Rb$_{2}$NpI$_{6}$ in R$\bar{3}$, #148
functional: r2SCAN+rVV10
conventional cell volume (hexagonal axes, 27 atoms): 1198 Å³

Hg$_{2}$ZnSe$_{2}$Br$_{2}$ in C2, #5
functional: DFT-r2SCAN
conventional cell volume (Z = 2): 431.1 Å³

ZrTi$_{3}$O$_{8}$ in C2/m, #12
functional: GFN1-xTB (tight binding)
conventional cell volume: 234.5 Å³
number of formula units Z: 2

NbCl (niobium monochloride) in P6$_{3}$/m, #176
functional: r2SCAN+rVV10
conventional cell volume: 273.0 Å³
number of atoms in the cell: 12

KHg$_{2}$CoO$_{4}$ in I222, #23
functional: r2SCAN+U
conventional cell volume (16 atoms): 259.4 Å³
volume per atom: 16.21 Å³

CaCu2SiSe4 in I-42m
functional: r2SCAN+D4
conventional cell volume (Z = 2): 363.2 Å³

W$_{2}$Re$_{2}$S$_{7}$Te in Pm, #6
functional: r2SCAN+D3(BJ)
conventional cell volume: 223.6 Å³
number of formula units Z: 1

CaSbCl in Fmmm
functional: DFT-PBE
conventional cell volume (24 atoms): 672.9 Å³
volume per atom: 28.04 Å³

KTiSSe in Pmm2, #25
functional: DFT (LDA)
conventional cell volume (4 atoms): 112.6 Å³
volume per atom: 28.15 Å³

TaVF in Cm, #8
functional: DFT (LDA)
conventional cell volume: 77.44 Å³
number of atoms in the cell: 6

KBiN2 in Fd-3m
functional: PET-OMAD-S (machine-learned potential)
conventional cell volume: 869.6 Å³
number of atoms in the cell: 32

Ba$_{4}$Li$_{3}$AgP$_{4}$ in Imm2, #44
functional: DFT-r2SCAN
conventional cell volume: 618.8 Å³
number of atoms in the cell: 24

Fe2AlIrO6 in Pnnm
functional: DFT-r2SCAN
conventional cell volume (20 atoms): 208.4 Å³

wurtzite SiGe in P6$_{3}$mc, #186
functional: WC
conventional cell volume: 84.94 Å³
number of atoms in the cell: 4

CuAgWS$_{4}$ in I222, #23
functional: vdW-DF3-opt1
conventional cell volume (Z = 2): 306.7 Å³
volume per atom: 21.90 Å³

Mg$_{5}$VO$_{6}$ in C2/m, #12
functional: DFT-r2SCAN
conventional cell volume: 225.4 Å³
number of atoms in the cell: 24
volume per atom: 9.393 Å³

Ag$_{2}$InSbSe$_{4}$ in F222, #22
functional: DFT-PBEsol
conventional cell volume (32 atoms): 710.6 Å³
volume per atom: 22.21 Å³

3R-silver nickelate
functional: DFT-PBE
conventional cell volume (hexagonal axes, Z = 3): 140.4 Å³

LiY$_{2}$Mg$_{2}$AlB$_{12}$ in Pnma, #62
functional: DFT-r2SCAN
conventional cell volume (Z = 4): 715.0 Å³
volume per atom: 9.930 Å³

Y$_{2}$ScP$_{3}$ in P$\bar{3}$m1, #164
functional: DFT-PBE
conventional cell volume (Z = 1): 128.5 Å³

Sc$_{3}$NiIn$_{2}$ in P4/mmm, #123
functional: DFT-PBEsol
conventional cell volume: 117.0 Å³
number of formula units Z: 1

TiW3N4 in Pm-3m
functional: DFT-r2SCAN
conventional cell volume (Z = 1): 80.16 Å³

NbMoS$_{2}$Se$_{2}$ in P3m1, #156
functional: GFN1-xTB (tight binding)
conventional cell volume (Z = 1): 105.8 Å³
volume per atom: 17.64 Å³

SiSn in P6$_{3}$mc, #186
functional: DFT (LDA)
conventional cell volume: 104.9 Å³
number of formula units Z: 2